Simulation summary

Calculations on BeHg4S4Te (space group R3m, #160) with HSEsol yield a calculated band gap E_g of 0.00 eV.
With DFT-PBEsol, we obtain for MoAl2 (space group Pmmn, #59) a phonon-limited in-plane resistivity ρ_ab at 300 K of 8.591 μΩ-cm, a phonon-induced electrical resistivity in the c direction at 300 K of 79.83 μΩ-cm, a dimensionless electron–phonon coupling λ_el-ph of 0.332 and a mean free path l_e of conduction electrons at 300 K of 11.19 nm. Experiment gives MoAl2 (phase not stated) a resistivity of 241 μΩ cm (293 K).
With DFT-r2SCAN, we obtain for niobium disilicide on zinc sulfide (001) an areal energy density of the interface of 1.24 J/m².
With DFT-r2SCAN, we obtain for Sc3NiAl2 (space group P4/mmm, #123) a Sc 3d PDOS per atom integrated over occupied states of 2.0, an occupied Sc 3d band center relative to the Fermi level of -1.97 eV, a Ni 3d PDOS per atom integrated over occupied states of 8.8, an occupied Ni 3d band center relative to the Fermi level of -2.14 eV, an Al 3p PDOS per atom integrated over occupied states of 2.5 and an occupied Al 3p band center relative to the Fermi level of -2.61 eV.
Calculations on Ga substituting for Cd in Cu2CdSiS2Se2 (space group C2, #5) (1 out of 4) with DFT (LDA) (remark: doubtful) yield a net μ_spin per cell of 0.000 μB and a maximum site-projected spin moment of 0.000 μB.
With DFT-r2SCAN, we obtain for CaFeSi3 (space group I4mm, #107) a total magnetic moment per atom of 0.00 μB per atom.
With G0W0 with spin-orbit coupling, we obtain for beryllium telluride (space group F-43m, #216) a calculated band gap E_g of 2.80 eV. Measurements on it find a band gap of 2.8 eV (indirect).
With DFT-r2SCAN, we obtain for S on O's site in amorphous Ga2O3 (mean over sites, Fermi level at the valence band's top, against orthorhombic S8 and O2 molecules) (remark: the same calculation in HSE06 failed its lab check; a learned potential made the glass; only 1 of 6 sites gave a value) a ΔE_f (charge state -1) of 6.67 eV.
With r2SCAN with spin–orbit coupling, we obtain for n-type conduction in BeZnGe2As4 (space group I-4, #82) (remark: The undoped crystal's own electrons and holes change the coefficient by 10 μV/K or more up to 10¹⁸ per cm³ at 900 K, and the second set's often at heavier doping and lower temperature too. Those values hang on the gap, and on giving electrons and holes the same relaxation time. r2SCAN usually makes a gap too narrow. HSE06 gives these bands a gap of 1.20 eV) a maximum PF/τ at 300 K of 16 ×10¹⁰ W/(m K² s), a maximum PF/τ at 600 K of 53 ×10¹⁰ W/(m K² s) and a maximum PF/τ at 900 K of 96 ×10¹⁰ W/(m K² s).
With DFT-r2SCAN, we obtain for Hf4MnIr3 (space group I4/mmm, #139) an average net Bader charge per Hf atom of 1.66 e, an average net Bader charge per Mn atom of -0.56 e and an average net Bader charge per Ir atom of -2.03 e.
With DFT-r2SCAN, we obtain for Sn4S3Te (space group Cmmm) (at 4 GPa) a unit-cell parameter a of 8.205 Å, a lattice parameter b of 11.65 Å, a unit-cell parameter c of 4.138 Å, a calculated density of 5.864 g/cm^3, a mean nearest-neighbour (NN) spacing of 2.862 Å and a shortest Te–neighbor distance in the first coordination shell of 3.012 Å.
With r2SCAN with HSE06 band edges, we obtain for O vacancy in Mg2ZnO3 (space group Cmc21) (site 4a at 0 0.33 0.89, in the growth that favours it most) (remark: further charges may be stable) a defect formation energy at the valence band maximum (q = +2) of -2.39 eV, a defect formation energy at the valence band maximum (q = +1) of -0.39 eV and a defect formation energy at the valence band maximum (q = 0) of 1.88 eV.
Calculations on Cd2HgTe3 (space group P3m1, #156) with PET-OMAD-S (machine-learned potential) yield an average volume per atom of 34.4 Å3/atom.
Calculations on Zr2AsTe (space group P6_3/mmc, #194) with DFT-r2SCAN yield a Zr 4d partial density of states at the Fermi level per eV per Zr atom of 0.71, an As 4s partial density of states at the Fermi level per eV per As atom of 0.002, an As 4p partial density of states at the Fermi level per eV per As atom of 0.057, a Te 5s partial density of states at the Fermi level per eV per Te atom of 0.011 and a Te 5p partial density of states at the Fermi level per eV per Te atom of 0.10.
With DFT-r2SCAN, we obtain for Ca2CoRu3Si4 (space group P-4m2) a Co 3d PDOS per atom integrated over occupied states of 8.1, an occupied Co 3d band center relative to the Fermi level of -1.67 eV, a Ru 4d PDOS per atom integrated over occupied states of 7.7, an occupied Ru 4d band center relative to the Fermi level of -2.55 eV, a Si 3p PDOS per atom integrated over occupied states of 3.0 and an occupied Si 3p band center relative to the Fermi level of -3.45 eV.
With DFT-r2SCAN, we obtain for a Ti2CuAuSi2(121) slab (space group Pmc2_1, #26) a γ_surf of 1.69 J/m².
With r2SCAN+rVV10, we obtain for HZO(001) [P-1]/tantalum carbide (100) [Fm-3m] (remark: this method missed its lab check) an optical dielectric constant of the film along the surface normal of 4.52.
With DFT-r2SCAN, we obtain for Ca4Au2Ge (space group R-3m) an average net Bader charge per Ca atom of 1.34 e, an average net Bader charge per Au atom of -1.86 e and an average net Bader charge per Ge atom of -1.64 e.
With DFT-r2SCAN, we obtain for GeAs2O7 (space group P-1, #2) a ΔE_hull of 0.0 meV per atom, an atomisation energy per atom of 4.36 eV atom⁻¹ and a calculated density of 4.27 g/cm^3.
With rev-vdW-DF2, we obtain for AlB2-type zirconium diboride a lowest optical phonon frequency at Γ (imaginary shown as negative) of 451.9 cm⁻¹.
With LAK, we obtain for niobium subcarbide (space group P-31m, #162) (using the W2C cell parameters) a DOS near E_F (about ±0.2 eV) of 0.378 states/eV per atom.
Calculations on tungsten disilicide (110) [I4/mmm]/lutetium monosulfide (100) [Fm-3m] with r2SCAN+rVV10 yield an interface separation energy of 2.13 J/m², a minimum distance across the interface d_min of 2.83 Å and a work function difference (WSi2 minus LuS) of 1.87 eV.
Calculations on S2Cl2 (space group Fdd2) with r2SCAN+rVV10 yield a conduction-band effective mass of 3.70 m_0.
Calculations on AgAuS (space group P2_1/m, #11) (-2% (100) biaxial strain) with MN15-L yield a calculated lowest direct band-gap energy E_dir of 0.398 eV.
With r2SCAN, corrected for spin-orbit coupling, we obtain for hexagonal ReB2 (space group P63/mmc) a heat of formation of -0.43 eV atom⁻¹.
Calculations on La2Ru2Al (space group Immm, #71) with DFT-r2SCAN yield a ρλ along the worst axis of 26.1 ×10⁻¹⁶ Ω m².
With r2SCAN+rVV10, we obtain for copper(I) bromide (110) [F-43m]/cadmium silicon arsenide (110) [I-42d] an interface separation energy of 0.812 J/m², a minimum distance across the interface d_min of 2.28 Å and an interfacial dipole of -0.0446 eV.
With r2SCAN+rVV10, we obtain for CuGaGeP3 (space group P2_1/c, #14) a heat of formation of -0.20 eV atom⁻¹.
With DFT-r2SCAN, we obtain for Ni2Zn5 (space group P4/mbm, #127) a modulus of rigidity of 45.1 GPa, a tensile modulus of 121 GPa, a Poisson's ratio ν of 0.34, a calculated density of 8.04 g/cm^3, an incompressibility K of 127 GPa and an A_U of 2.1.
Calculations on Mg14CrGa (space group P-6m2, #187) with DFT-r2SCAN yield a total magnetic moment per atom of 0.00 μB per atom.
With MACE-MPA-0 (machine-learned potential), we obtain for TaSi3CGe3 (space group R3m, #160) a lowest optical phonon frequency at Γ (imaginary shown as negative) of 45.48 cm⁻¹.
Calculations on NbRu(110) [P4/mmm]/titanium dioxide (101) [I4_1/amd] with r2SCAN+rVV10 yield a minimum distance across the interface d_min of 1.94 Å and an interfacial dipole of -0.593 eV.